According to r2SCAN, Fe₄Co₃Ga (space group R3̄m, no. 166) has a magnetic moment of 15.57 μB per formula unit. According to r2SCAN, Zr₆FeBi₂ (space group P6̄2m, no. 189) has a magnetic moment of 0.00 μB per formula unit. According to r²SCAN+rVV10, LiSbF₆ (space group R3̄, no. 148) has a magnetic moment of 0.00 μB per formula unit. According to r²SCAN+U, MgNiO₂ (space group P4/mmm, no. 123) has a magnetic moment of 0.00 μB per formula unit. At the r²SCAN+rVV10 level, CoPt7Ge2 (space group Cm) (remark: another spin order may be lower) shows a magnetic moment of 2.42 μB per formula unit. At the r2SCAN level, CuHgSe₂ (space group P2₁/c, no. 14) shows a magnetic moment of 0.00 μB per formula unit. At the PBEsol level, TaRhNiMn (space group I4̄m2, no. 119) shows a magnetic moment of 0.00 μB per formula unit. At the r2SCAN level, ZnGa₃Al₃ (space group R3, no. 146) shows a magnetic moment of 0.00 μB per formula unit. According to r2SCAN, Ta4Al4Si2C9 (space group P-3m1) has a magnetic moment of 0.00 μB per formula unit. At the r²SCAN+rVV10 level, SnP₂O₆Cl₂ (space group P3̄, no. 147) shows a magnetic moment of 0.00 μB per formula unit. At the r2SCAN level, LiScRhBi (space group F4̄3m, no. 216) shows a magnetic moment of 0.00 μB per formula unit. At the r2SCAN level, Zr₆ON₂ (space group Pnnm, no. 58) shows a magnetic moment of 0.00 μB per formula unit. At the r2SCAN level, Y₄In₂Se₇ (space group P2₁/m, no. 11) shows a magnetic moment of 0.00 μB per formula unit. According to r2SCAN, AgAlSiTe4 (space group I-4) has a magnetic moment of 0.00 μB per formula unit. According to PBEsol+SOC, Co₆N (space group P3̄1m, no. 162) (remark: another spin order may be lower) has a magnetic moment of 8.81 μB per formula unit. At the r2SCAN level, cubic Na₃PSe₄ shows a magnetic moment of 0.00 μB per formula unit.